Calculated properties

## beta-Ga2O3, interstitial Ni
r2SCAN, against HSE06's band edges results
donor ionization energy: 0.75 eV
distance of the deepest charge transition level from the closer band edge: 2.00 eV

## MgHg2Cd2Te5 (I-4m2), interstitial C
r2SCAN+rVV10, against HSE06's band edges results
donor ionization energy: 0.72 eV
acceptor transition level relative to the valence band maximum: 0.87 eV
distance of the deepest charge transition level from the closer band edge: 0.33 eV